Crystal	Space group	Theory	Double refraction	Real part of the refractive index	experiment
LiYP2S6	P-31c, #163	r²SCAN, of the electrons alone, at long wavelengths	0.336	2.207	-
α-vanadium pentoxide	Pmmn, #59	r²SCAN, of the electrons alone, at long wavelengths	0.508	2.294	refractive index = 2.42
GeSbSe2Br	R3m, #160	r²SCAN, of the electrons alone, at long wavelengths	0.784	3.604	-
LiPb2InSe4	C2/m, #12	r²SCAN, of the electrons alone, at long wavelengths	0.293	3.381	-
Na2LiAlF6	R3, #146	r²SCAN, of the electrons alone, at long wavelengths	0.003	1.358	-
Ga2I3	R-3	r²SCAN, of the electrons alone, at long wavelengths	0.145	2.274	-
NaLi2Sb	Fm-3m	r²SCAN, of the electrons alone, at long wavelengths	0.000	2.780	-
CsLu(CO3)2	I-4m2	HSE06, of the electrons alone, at long wavelengths	0.009	1.519	-
anti-Ruddlesden–Popper Ba4As2O	-	r²SCAN, of the electrons alone, at long wavelengths	0.101	2.770	-
LaBiO2Te	P4/nmm	r²SCAN, of the electrons alone, at long wavelengths	0.491	3.057	-
K3NbTe3Se	Pnma, #62	r²SCAN, of the electrons alone, at long wavelengths	0.207	2.266	-
Cs2NiI6	I4/mmm	r²SCAN, of the electrons alone, at long wavelengths	2.061	3.159	-